DFT results

AgGaS₂ (silver gallium sulfide) [#156]; r2SCAN meta-GGA; unit cell volume (4 atoms): 75.51 Å³
FeNb₅ [#123]; r2SCAN meta-GGA; unit cell volume (Z = 1): 101.8 Å³
AgF₆LiV [#149]; CHGNet 0.3.0 (machine-learned potential); unit cell volume: 117.0 Å³; number of formula units Z: 1; volume per atom: 13.00 Å³
CNZr₂ [#58]; DFT (PBEsol); unit cell volume: 98.31 Å³; number of formula units Z: 2
Na₂O₆TeZr [#14]; r2SCAN meta-GGA; unit cell volume: 237.0 Å³; number of atoms in the cell: 20
Bi₂F₁₂Hg₄Ta [#1]; r2SCAN+rVV10; unit cell volume: 685.5 Å³; number of formula units Z: 2
Cu₂MgS₄Sn [#111]; DFT (PBEsol); unit cell volume: 161.6 Å³; number of atoms in the cell: 8
ordered Cd₀.₅Hg₀.₅Te₀.₅Se₀.₅ [#160]; DFT (PBEsol); unit cell volume (hexagonal axes, 12 atoms): 378.6 Å³
Cr₂Cu₃F₁₇ [#2]; r2SCAN+U+rVV10; unit cell volume (44 atoms): 523.2 Å³
Al₁₂O₁₇ [#63]; HSE06 hybrid DFT; unit cell volume: 1232 Å³; number of formula units Z: 4
alpha-tin monoxide [#129]; DFT-LDA; unit cell volume: 67.68 Å³; number of atoms in the cell: 4
CaY2O4 [Fd-3m]; r2SCAN meta-GGA; unit cell volume (Z = 8): 884.9 Å³
Cs₂IKO [#123]; MACE-MPA-0 (machine-learned potential); unit cell volume: 193.5 Å³; number of formula units Z: 1
FLiO₂Zn₂ [#36]; r2SCAN meta-GGA; unit cell volume (24 atoms): 278.2 Å³; volume per atom: 11.59 Å³
Co₄Cu₅ [#139]; r2SCAN meta-GGA (remark: doubtful: the cell isn't fully relaxed); unit cell volume (18 atoms): 201.6 Å³
CuLi₂Si [#216]; DFT (PBEsol); unit cell volume (16 atoms): 192.0 Å³; volume per atom: 12.00 Å³
ordered Ga₀.₂₅Al₀.₇₅N [#121]; DFT (PBEsol); unit cell volume: 171.1 Å³; number of atoms in the cell: 16
Mn3OF5 [P-1]; r2SCAN+U; unit cell volume (18 atoms): 222.1 Å³
Mg₁₁RhY [#12]; r2SCAN meta-GGA; unit cell volume (26 atoms): 570.4 Å³; volume per atom: 21.94 Å³
As₄GaGeInZn [#82]; HSE06 hybrid DFT; unit cell volume (Z = 2): 386.6 Å³; volume per atom: 24.16 Å³
AgAl₄Cu₂Ir [#156]; r2SCAN meta-GGA; unit cell volume: 119.6 Å³; number of formula units Z: 1
B₃C₃Y [#182]; HSE06 hybrid DFT; unit cell volume: 159.2 Å³; number of atoms in the cell: 14
Er6Mn5O18 [P21/c]; r2SCAN+U; unit cell volume (Z = 2): 635.1 Å³
chalcopyrite CuAlS2 [I-42d]; DFT (PBEsol); unit cell volume: 291.0 Å³; number of atoms in the cell: 16
LiLuF4 [I41/a]; r2SCAN0; unit cell volume: 271.4 Å³; number of atoms in the cell: 24; volume per atom: 11.31 Å³
CuGaPt₂ [#139]; r2SCAN meta-GGA; unit cell volume (Z = 2): 111.4 Å³
CsHfPS₅ [#2]; r2SCAN+rVV10; unit cell volume (16 atoms): 436.0 Å³
Ge₂S₂Sb₂Te₃ [#8]; DFT (PBE); unit cell volume (Z = 2): 546.7 Å³
Bi₃In₄P [#107]; DFT (PBE); unit cell volume: 481.4 Å³; number of formula units Z: 2
CdSn2As2 [I41/amd]; r2SCAN+rVV10; unit cell volume (20 atoms): 591.8 Å³
Al₃Co₇ [#12]; r2SCAN meta-GGA; unit cell volume (20 atoms): 228.0 Å³
Sr2ZnGeS5 [P21/c]; r2SCAN meta-GGA; unit cell volume: 883.4 Å³; number of formula units Z: 4; volume per atom: 24.54 Å³